Simulation summary

formula	space group	functional	remark	result
orthorhombic SrSnO₂	Pmmn, No. 59	r²SCAN+D3(BJ)	-	volume of the unit cell 164.8 Å³; number of atoms in the cell 8
orthorhombic YCrO₃ (yttrium chromite)	Pnma, No. 62	r²SCAN+U	-	cell volume (20 atoms) 219.0 Å³
Hf3ZrN	Pm-3m	BEEF-vdW	-	cell volume V (Z = 1) 92.19 Å³
rhombohedral InAlBi₂	R3m, No. 160	PBEsol	-	volume of the conventional unit cell (hexagonal axes) 838.1 Å³; number of atoms in the cell 24
B2AsP	I-42d	r²SCANh	-	volume of the unit cell 200.8 Å³; number of formula units Z 4
monoclinic Si₂SnGe	C2/m, No. 12	PBEsol	doubtful: a label or description may not fit the structure that was computed	volume of the conventional unit cell (8 atoms) 210.2 Å³
cubic B₄SbAs₃	P4̄3m, No. 215	PBEsol	-	unit-cell volume (8 atoms) 117.4 Å³
Sc2S	P-3m1	r2SCAN	-	unit cell volume (3 atoms) 62.39 Å³
trigonal Sc₃C₂	P3̄m1, No. 164	OFR2	-	cell volume V (Z = 1) 81.48 Å³
monoclinic Hf₂IrGa₃	Cm, No. 8	r2SCAN	-	conventional cell volume (Z = 2) 203.5 Å³; volume per atom 16.96 Å³
ideal beta-cristobalite GeO2	Fd-3m	optB88-vdW	-	cell volume V (Z = 8) 512.5 Å³
tetragonal ScP₂S₄I	P4/mmm, No. 123	PBEsol	-	volume of the unit cell (8 atoms) 191.3 Å³
hexagonal La₂Ge	P6₃/mmc, No. 194	PET-OMat-S (machine-learned potential)	-	volume of the unit cell (6 atoms) 170.4 Å³
tetragonal Sc₂RuIn₂	I4/mmm, No. 139	r2SCAN	-	unit cell volume 206.7 Å³; number of formula units Z 2
triclinic CsKNaTlF₆	P1̄, No. 2	HSEsol	-	cell volume V (40 atoms) 728.4 Å³
Ir3Pt5P3	I41md	r2SCAN	-	volume of the unit cell (44 atoms) 653.8 Å³
tetragonal Rb₂K₂Na₄Se₃S	I4mm, No. 107	SevenNet-0 (machine-learned potential)	-	cell volume V 729.3 Å³; number of formula units Z 2
Si2GeO6	C2	PBE	-	volume of the conventional unit cell 246.7 Å³; number of formula units Z 2; volume per atom 13.71 Å³
trigonal Sn₂GeTe₃	P3̄m1, No. 164	r2SCAN	-	conventional cell volume (6 atoms) 183.0 Å³
β-tin	-	GFN1-xTB (tight binding)	-	cell volume V 88.90 Å³; number of atoms in the cell 4; volume per atom 22.22 Å³
rhombohedral Th₂CN	R3̄m, No. 166	r²SCAN+rVV10	-	unit-cell volume (hexagonal axes, 12 atoms) 219.2 Å³; volume per atom 18.27 Å³
trigonal CsNO₂ (cesium nitrite)	P3₁21, No. 152	HSE06	-	cell volume (Z = 3) 251.0 Å³
AgBC4N4	P-43m	HSE06	-	unit cell volume 193.4 Å³; number of formula units Z 1
hexagonal YZrSnC	P6₃mc, No. 186	SOGGA	-	volume of the conventional unit cell (8 atoms) 153.8 Å³
trigonal B₂CS	P3m1, No. 156	rev-vdW-DF2	-	cell volume 39.12 Å³; number of atoms in the cell 4
monoclinic Ca₂PdGe	P2₁/m, No. 11	r2SCAN	-	unit cell volume (8 atoms) 199.4 Å³
tetragonal TaAg₂Cu₃	P4mm, No. 99	r²SCAN+D3(BJ)-ATM	-	unit cell volume 85.96 Å³; number of atoms in the cell 6; volume per atom 14.33 Å³
tetragonal BaGd₂FeSe₅	I4/mcm, No. 140	PBE+U	-	unit cell volume 923.4 Å³; number of formula units Z 4
cubic Be₆CdHgS₈	F4̄3m, No. 216	r2SCAN	-	unit cell volume 1089 Å³; number of formula units Z 4
cubic Cu (copper)	Fm3̄m, No. 225	PBE	-	unit-cell volume 47.56 Å³; number of atoms in the cell 4; volume per atom 11.89 Å³
orthorhombic CsGeI₂Br	Pmmm, No. 47	PBE	-	cell volume V (Z = 1) 203.4 Å³
Mo2Fe3Ni4	C2/m	PBEsol	-	conventional cell volume (Z = 2) 205.7 Å³; volume per atom 11.43 Å³